Calculated properties

## Pb23ZnO24 (Amm2)
HSE06+D3 results
volume of the unit cell: 1824 Å³
number of formula units Z: 2

## tolovkite (IrSbS)
PET-MAD-S 1.6 (machine-learned potential) results
unit cell volume: 226.2 Å³
number of formula units Z: 4